{"compound": "orthorhombic AlLa4Si3", "space_group": "Pmm2, #25", "system": "(001)-oriented surface, outermost layer La, subsurface Si and Al", "method": "DFT (r2SCAN)", "E_vac − EF [eV]": 2.1}
{"compound": "cubic FeMnTi2", "space_group": "Fm-3m, #225", "system": "(110)-oriented surface, outermost layer FeMnTi2, subsurface FeMnTi2", "method": "DFT (r2SCAN)", "E_vac − EF [eV]": 4.4}
{"compound": "hexagonal AlO3Ti6", "space_group": "P63/mmc, #194", "system": "(10-12)-oriented surface", "method": "DFT-PBEsol", "E_vac − EF [eV]": 3.6}
{"compound": "tetragonal Ge2HoPd2", "space_group": "I4/mmm, #139", "system": "(103)-oriented surface, outermost layer Pd, subsurface Ge", "method": "DFT (r2SCAN)", "E_vac − EF [eV]": 4.2}
{"compound": "monoclinic Er2S6Sc3", "space_group": "C2/m, #12", "system": "(10-1)-oriented surface", "method": "DFT (r2SCAN)", "E_vac − EF [eV]": 2.9}
{"compound": "Co4Pt", "space_group": "I4/m", "system": "(110) surface, ending in Co over Co and Pt", "method": "DFT (r2SCAN)", "E_vac − EF [eV]": 4.2}
{"compound": "orthorhombic CCo2PSc", "space_group": "Cmcm, #63", "system": "(001)-oriented surface, outermost layer a half-occupied layer of ScP, subsurface Co", "method": "DFT (r2SCAN)", "E_vac − EF [eV]": 3.5}
{"compound": "tetragonal Co2Si2W", "space_group": "I4/mmm, #139", "system": "(100)-oriented surface, 5.3 Å thick layer", "method": "HSE12s", "E_vac − EF [eV]": 5.0}
{"compound": "orthorhombic NPSc3", "space_group": "Cmcm, #63", "system": "(001)-oriented surface, outermost layer Sc, subsurface N", "method": "DFT (r2SCAN)", "E_vac − EF [eV]": 2.7}
{"compound": "tetragonal AuMn", "space_group": "P4/mmm, #123", "system": "(100)-oriented surface, outermost layer a half-occupied layer of Au, subsurface Mn", "method": "DFT (r2SCAN)", "E_vac − EF [eV]": 4.4}
{"compound": "monoclinic Ge5Te6", "space_group": "C2/m, #12", "system": "(10-1)-oriented surface", "method": "DFT (r2SCAN)", "E_vac − EF [eV]": 4.9}
{"compound": "orthorhombic Au2Mg3Sc", "space_group": "Pmc21, #26", "system": "(011)-oriented surface, outermost layer Mg, subsurface Au", "method": "DFT (r2SCAN)", "E_vac − EF [eV]": 3.6}